Computed values

r2SCAN with HSE06 band edges run on low-pressure Mg3BN3, carbon-for-nitrogen substitution (CN), site 4e, (x, y, z) = (0, 0, 0.08), μ limit with the lowest defect E_form (remark: further charges may be stable) finished: defect formation energy at the valence band maximum (q = 0) = 1.70 eV, defect formation energy at the valence band maximum (q = -1) = 2.58 eV
r2SCAN+rVV10 run on triclinic CsTlSiSe3 (space group P-1) finished: hole effective mass at 10° from the a axis = 0.98 m_e, hole mass 13° off the ab-plane normal = 1.9 m_e, m_h* (⊥ ac plane) = 2.8 m_e
DFT-r2SCAN run on orthorhombic LaZnGa4 (space group Cmcm) finished: ρλ product along the least favorable axis = 16.2 ×10⁻¹⁶ Ω m²
r2SCAN+rVV10 run on monoclinic RbAcVS4 (space group P21/m) finished: Weiss temperature = 8.7 K
SevenNet-l3i5 (machine-learned potential) run on Ir3CoSi2 (space group Pmc21) finished: frequency of the lowest Γ-point optical mode (negative values denote imaginary frequencies) = 70.62 1/cm
DFT-r2SCAN run on PaUTi (space group P-3m1) finished: bulk elastic modulus = 112 GPa
DFT-r2SCAN run on orthorhombic ordered Hf0.5Zr0.5Ni (space group Amm2) finished: ħω_p = 3.72 eV, root-mean-square Fermi velocity = 4.20 ×10⁵ m/s, ρλ = 15.7 ×10⁻¹⁶ Ω m², ω_p,min = 3.38 eV, maximum plasma frequency = 4.19 eV, ρ_0λ along the best axis = 12.3 ×10⁻¹⁶ Ω m²
DFT-r2SCAN run on monoclinic La2GeS5 (space group P21/c) finished: average on-site IFC (La) = 106 N/m, average on-site IFC (Ge) = 264 N/m, average on-site IFC (S) = 115 N/m
DFT-HSE06 run on ordered Hf0.5Zr0.5O2 (space group Pc), oxygen–oxygen complex (O_i–O_i), ordered alloy phase finished: metastable ε(−1/0) − E_v = 2.83 eV, metastable E_c − ε(−1/0) = 2.76 eV, metastable ε(−2/−1) − E_v = 1.63 eV, metastable E_c − ε(−2/−1) = 3.95 eV, metastable ε(−3/−2) − E_v = 2.64 eV, metastable E_c − ε(−3/−2) = 2.94 eV
DFT-PBEsol run on tetragonal LaPt2In2B (space group P4/mmm) finished: c33 = 182.8 GPa, c44 = 52.07 GPa, Poisson's ratio ν_H in the Hill approximation = 0.325, longitudinal sound velocity v_l (polycrystalline) = 4.181 km s⁻¹, polycrystalline transverse sound velocity = 2.127 km s⁻¹, elastic Debye temperature θ_D = 264.9 K
r2SCAN+rVV10 run on monoclinic RbInSn2Cl6 (space group C2/c) finished: average QTAIM charge of Rb = 0.88 e, average QTAIM charge of In = 0.78 e, average QTAIM charge of Sn = 1.26 e, average QTAIM charge of Cl = -0.70 e
r2SCAN+rVV10 run on monoclinic Tl3Mn2ZrTe6 (space group C2/m) finished: formation energy = -0.58 eV per atom
DFT-r2SCAN run on monoclinic KCN4HO5 (space group Cc) finished: EFG V_zz (H) = 3.03 ×10²¹ V/m², H quadrupolar asymmetry parameter η_Q = 0.23, unsigned quadrupole coupling constant (QCC) of H = 0.209 MHz, highest pure quadrupole resonance frequency of hydrogen = 0.169 MHz
DFT-r2SCAN run on tetragonal EuPd2As2 (space group I4/mmm) finished: theoretical density = 8.85 g/cm^3
DFT-r2SCAN run on Sc2Ir5B2P (space group P4/mbm) finished: reflectance (λ = 450 nm) = 50 %, reflectance (λ = 550 nm) = 52 %, reflectance (λ = 633 nm) = 47 %, reflectance (λ = 650 nm) = 47 %
DFT-r2SCAN run on černýite (Cu2CdSnS4) finished: average linear thermal expansion coefficient at 100 K = 4.4 ×10⁻⁶ K⁻¹, average linear thermal expansion coefficient at 200 K = 8.3 ×10⁻⁶ K⁻¹, average linear thermal expansion coefficient at room temperature = 9.5 ×10⁻⁶ K⁻¹, average linear thermal expansion coefficient at 400 K = 10.0 ×10⁻⁶ K⁻¹, average linear thermal expansion coefficient at 500 K = 10.3 ×10⁻⁶ K⁻¹, average linear thermal expansion coefficient at 700 K = 10.5 ×10⁻⁶ K⁻¹
DFT-r2SCAN run on MnSi3C2N2 (space group P-4m2) finished: theoretical density = 3.82 g/cm^3, signed distance to the hull of all other phases (positive above) = 78 meV per atom, cohesive energy per atom = 5.88 eV per atom
PET-MAD-S 1.6 (machine-learned potential) run on tetragonal HfTi2Ga (space group P4/mmm) finished: frequency of the lowest Γ-point optical mode (negative values denote imaginary frequencies) = 145.8 1/cm
DFT-r2SCAN run on tetragonal Ni2Pd2Cu (space group I4/mmm), (001) slab finished: γ_surf = 1.76 J/m^2
DFT-r2SCAN run on tetragonal PrAuSb2 (space group P4/nmm), Pr 3d core-level photoemission, reference: fcc praseodymium, in space group 225 finished: core-level shift = 0.66 eV, core-level binding energy shift due to initial-state effects = 0.20 eV, screening correction to the initial-state core-level shift = 0.46 eV
DFT-HSE06 run on orthorhombic Mg2ZnBi2 (space group Ibam) finished: calculated VBM–CBM gap = 0.00 eV
DFT-PBEsol run on TiGe3C4 (space group P3m1) finished: electron effective mass = 0.68 m_e
r2SCAN+D3(BJ) run on trigonal GeAlSbSe (space group P3m1) finished: frequency of the lowest Γ-point optical mode (negative values denote imaginary frequencies) = 55.55 1/cm
DFT-r2SCAN run on Pr5GeSi2 (space group I4/mcm) finished: net non-4f magnetic moment = 0.97 μB per formula unit, magnetization μ₀M without 4f moments = 0.051 T, Fermi-level spin polarization in percent (4f moments excluded) = 41
r2SCAN+SOC run on rock-salt AgCl finished: valence-band spin splitting Δ_v = 0.00 meV, k-linear spin-splitting coefficient of the valence band = 0.00 eV Å, spin-splitting energy ΔE (CB) = 0.00 meV, conduction band spin splitting parameter α_c = 0.00 eV Å
DFT-HSE06 run on orthorhombic BaPb4Se5 (space group Immm), (010) slab, 9.3-Å-thick slab finished: E_vac − E_CBM = 3.07 eV
DFT-r2SCAN run on K2AgAsO4 (space group I-4) finished: hole effective mass in the ab plane = 7.8 m_e, c-axis hole mass m_h,c = 8.3 m_e
DFT-r2SCAN run on Al2WO6 (space group P42/mnm), (001) surface, ending in AlO2 over WO2 finished: isotropic surface stress f (tensile positive) = 0.9 N/m
DFT-r2SCAN run on YBO3 (space group Cmcm) finished: theoretical density = 4.50 g/cm^3, signed distance to the hull of all other phases (positive above) = -82 meV per atom, cohesive energy per atom = 7.14 eV per atom
DFT-r2SCAN run on orthorhombic MgIrSi2 (space group Cmcm) finished: density of states at the Fermi level = 0.26 per eV per atom
r2SCAN+rVV10 with HSE06 band edges run on Pca21 ZrO2(100) on I-42d CuBS2(101) finished: barrier height for holes going from ZrO2 to CuBS2 = -3.12 eV, barrier height for electrons going from CuBS2 to ZrO2 = -0.35 eV
DFT-r2SCAN run on orthorhombic CuHfVO5 (space group Cmc21) finished: max. atomic moment = 0.73 μ_B, magnetization = 0.00 T, magnetic energy difference ΔE = E_other − E_FM (lowest-energy other order) = -9 meV per magnetic atom